Simulation summary

We ran r2SCAN+rVV10 on BiInSe₂ (space group #166) and found that its net moment per formula unit is 0.00 μB.